DFT results

We ran HSE06 hybrid DFT on a Ca monovacancy in β-Ca3Al2N4 (site 4e at 0 0.1 0.25) and found that its ε(-/2-) − Ev is 0.62 eV and its Ec − ε(-/2-) is 3.12 eV. When an O monovacancy in Sr7Zr(BO3)6 (R-3, rhombohedral) (site 18f at 0.01 0.74 0.8) is calculated with DD-RSH-CAM, the ε(2+/+) − Ev is 4.61 eV, the Ec − ε(2+/+) is 3.47 eV, the ε(+/0) − Ev is 4.95 eV, the Ec − ε(+/0) is 3.12 eV, the ε(0/-) − Ev is 6.94 eV and the Ec − ε(0/-) is 1.13 eV.